{"formula": "trigonal Ac₅GdO₈", "sg": "P3m1, no. 156", "xc": "DFT-HSE06", "computed smallest valence-to-conduction band separation at the same k-point [eV]": 0.83}
{"formula": "orthorhombic HfB₂O₅", "sg": "Pbcn, no. 60", "xc": "DFT-HSE06", "computed smallest valence-to-conduction band separation at the same k-point [eV]": 6.91, "computed band-gap energy (incl. SOC) [eV]": 6.87}
{"formula": "tetragonal Zn₂RuCa", "sg": "P4/mmm, no. 123", "xc": "SOGGA11", "bulk elastic modulus [GPa]": 72}
{"formula": "triclinic AuBaO₄", "sg": "P1̄, no. 2", "xc": "DFT-r2SCAN", "ΔH_f [eV per atom]": -1.10}